Simulation summary

According to r²SCAN+rVV10, Al0.5Ba0.24Si0.18La0.08OxNy glass (N/(N+O) = 0.22) (remark: a learned potential made the glass) has an ε_∞ of 3.23 and a static dielectric constant ε_0 of 11.1.

According to r²SCAN+rVV10, Si0.54K0.3Na0.16O1.31 glass (remark: a learned potential made the glass; the cells have voids) has an ε_∞ of 2.27 and a static dielectric constant ε_0 of 6.80.